First-principles data

| compound | symmetry | theory | remark | result |
|---|---|---|---|---|
| Mn4HgSTe4 | R3m | DFT (PBEsol) | not the ground state | volume of the conventional unit cell (hexagonal axes, Z = 3) 866.3 Å³ |
| Cu2CdSnTe2Se2 | C2 | hybrid DFT (HSE06) | - | volume of the unit cell (Z = 2) 441.3 Å³ |
| CaAuNiP2 | I-4m2 | DFT (PBEsol) | - | unit cell volume (Z = 2) 160.7 Å³ |
| Eu<sub>4</sub>KS<sub>5</sub> | C2/m | r2SCAN+rVV10 | - | cell volume (20 atoms) 514.0 Å³ |
| Te<sub>4</sub>Zr<sub>3</sub> | P-3m1 | r2SCAN+D4 | - | volume of the conventional unit cell (Z = 1) 187.5 Å³ |
| AgCuF6 | R-3 | DFT (r2SCAN) | - | unit cell volume (hexagonal axes) 299.2 Å³; number of atoms in the cell 24 |
| AlIn<sub>4</sub>P<sub>5</sub> | R3m | GFN1-xTB (tight binding) | - | unit cell volume (hexagonal axes) 762.7 Å³; number of atoms in the cell 30 |
| CdSe<sub>4</sub>TeZn<sub>4</sub> | R3m | CHGNet 0.3.0 (machine-learned potential) | - | cell volume (hexagonal axes) 774.5 Å³; number of formula units Z 3 |
| O<sub>2</sub>Si | Cmcm | Tersoff (force field) | - | volume of the conventional unit cell 675.6 Å³; number of atoms in the cell 36 |
| LaO<sub>2</sub>TeY | I4mm | TM | - | unit cell volume (10 atoms) 204.0 Å³ |
| Cd<sub>2</sub>ISb | Pna2<sub>1</sub> | r2SCAN+rVV10 | - | volume of the conventional unit cell 591.4 Å³; number of formula units Z 4; volume per atom 36.96 Å³ |
| Cd<sub>2</sub>SSe<sub>2</sub>Zn | Cmc2<sub>1</sub> | DFT (r2SCAN) | - | volume of the conventional unit cell (Z = 4) 608.9 Å³ |
| B<sub>2</sub>GeTiV<sub>4</sub> | I4/mcm | DFT (r2SCAN) | - | volume of the conventional unit cell (Z = 4) 379.5 Å³ |
| InGaTe2 | P-6m2 | DFT-LDA | - | unit cell volume 254.8 Å³; number of formula units Z 2; volume per atom 31.85 Å³ |
| Al<sub>2</sub>CoO<sub>4</sub> spinel | - | SevenNet-l3i5 (machine-learned potential) | not the ground state | unit cell volume (Z = 8) 547.2 Å³ |
| C<sub>3</sub>HfSiTa<sub>2</sub> | R3m | DFT (r2SCAN) | - | cell volume V (hexagonal axes) 254.2 Å³; number of formula units Z 3 |